Benchmark for sphalerite ZnSe

Density. Experiment gives 5.27 g/cm³ (300 K), 5.26 g/cm³ (300 K), 5.262 g/cm³ (zincblende) and 5.266 g/cm³. Calculations give 5.29 g/cm³ with PBE+D3(BJ), 5.356 g/cm³ with PBEsol, 5.27 g/cm³ with r²SCANh, 5.34 g/cm³ with r²SCAN+rVV10, 5.36 g/cm³ with r²SCAN+D3(BJ), 5.36 g/cm³ with HSEsol, 5.27 g/cm³ with r2SCAN, 5.564 g/cm³ with LDA, 5.4 g/cm³ with HSE06+D3, 5.088 g/cm³ with PBE and 5.17 g/cm³ with HSE06.

Formation energy. Experiment gives -163 kJ/mol, or -0.845 eV/atom (formation enthalpy, 298 K) and -159.1 kJ/mol, or -0.8245 eV/atom (formation enthalpy, 298 K). Calculations give -0.98 eV/atom with r²SCAN0, -0.673 eV/atom with PET-OMAD-S (machine-learned potential), -0.781 eV/atom with SCAN, -0.67 eV/atom with MS2, -0.884 eV/atom with PBE0, -0.672 eV/atom with LDA, -0.747 eV/atom with vdW-DF2, -0.712 eV/atom with PET-OMat-S (machine-learned potential), -0.657 eV/atom with PET-OMat-S+D3(BJ) (machine-learned potential), -0.851 eV/atom with r2SCAN, -0.832 eV/atom with HSE06+D3, -0.618 eV/atom with revPBE+D3, -0.674 eV/atom with AM05 and -0.844 eV/atom with r²SCAN+D4.

LO phonon. Measurements give 250 cm⁻¹ (zincblende) and 253 cm⁻¹ (zincblende, 300 K). Calculations give 246 cm⁻¹ with PBEsol, 252 cm⁻¹ with r²SCAN+D4, 235 cm⁻¹ with PBE, 262 cm⁻¹ with HSE06+D3, 230 cm⁻¹ with revPBE, 250 cm⁻¹ with HSE06, 252 cm⁻¹ with r²SCANh, 223 cm⁻¹ with BLYP, 228 cm⁻¹ with RPBE, 253 cm⁻¹ with LDA, 248 cm⁻¹ with r2SCAN, 252 cm⁻¹ with r²SCAN+rVV10, 251 cm⁻¹ with PBE0 and 240 cm⁻¹ with B3LYP.

TO phonon. Experiment gives 6.12 THz, or 204 cm⁻¹ (zincblende). Calculations give 202 cm⁻¹ with vdW-DF3-opt2, 209 cm⁻¹ with r²SCAN+rVV10, 209 cm⁻¹ with PBEsol, 193 cm⁻¹ with rVV10, 208 cm⁻¹ with PET-MAD, harmonic, on a structure that the potential relaxed and DFT didn't, 194 cm⁻¹ with PBE, 202 cm⁻¹ with HSE06, 198 cm⁻¹ with optB88-vdW, 207 cm⁻¹ with SCAN, 209 cm⁻¹ with OFR2, 204 cm⁻¹ with r2SCAN, 218 cm⁻¹ with LDA, 203 cm⁻¹ with PBE0 and 210 cm⁻¹ with r²SCAN+D3.

Thermal expansion at 300 K. Measurements give 7.6 10⁻⁶/K (300 K) and 7.1 10⁻⁶/K (sphalerite). Calculations give 7.5 10⁻⁶/K with r²SCAN+rVV10, 7.7 10⁻⁶/K with PBEsol, fully quasi-harmonic, 7.4 10⁻⁶/K with PBEsol, quasi-harmonic to first order, 7.9 10⁻⁶/K with r2SCAN, 8.695 10⁻⁶/K with PBE, 6.51 10⁻⁶/K with LDA, 6.947 10⁻⁶/K with PET-OMAD-S (machine-learned potential), 7.2 10⁻⁶/K with r²SCAN+rVV10, quasi-harmonic to first order, 7.315 10⁻⁶/K with PBEsol, 6.8 10⁻⁶/K with a learned potential, quasi-harmonic to first order, on a structure that the potential relaxed and DFT didn't and 7.9 10⁻⁶/K with r²SCAN, quasi-harmonic to first order.

Entropy at 300 K. In the lab it is 71.94 J/(mol K) (standard entropy, α, 298.15 K), 71.1 J/(mol K) (standard entropy, cubic, 298 K) and 16.8 cal/(mol K) (standard entropy, 298 K). Calculations give 70.8 J/(K mol ZnSe) with LDA, 72.46 J/(K mol ZnSe) with PET-OMAD-S (machine-learned potential), 74.4 J/(K mol ZnSe) with PBE and 72.32 J/(K mol ZnSe) with PBEsol.